Calculated properties

1. orthorhombic Na2 Pt1 Te1 [Cmcm], element: Na: PET-OMAD, harmonic (on a structure that the potential relaxed and DFT didn't) edge ratio ν<sub>high</sub>/ν<sub>low</sub> of the lowest-lying vibrational band gap predicted by an ML potential (1 for a gapless spectrum) 1.1, zero-point energy from a machine-learned potential 22.5 meV per atom, S<sub>vib</sub> (298 K, MLIP) 168.8 J/(mol K), harmonic phonon heat capacity at 298 K calculated with a machine-learned potential 96.4 J/(mol K), sodium phonon band centre from a machine-learned interatomic potential 143 1/cm, √⟨u²⟩ per Cartesian direction for Na at T = 298 K (machine-learned force field) 0.160 Å
2. C16 Zr<sub>2</sub>Fe: PBEsol lowest ω<sub>opt</sub>(Γ) (< 0 if imaginary) 70.16 1/cm, linear CTE α<sub>avg</sub> (300 K) 6.601 ppm/°C, Gruneisen gamma at 300 K 1.159, C<sub>p</sub>(300 K) 74.07 J/(mol K), S_298.15 107.22 J/(mol K)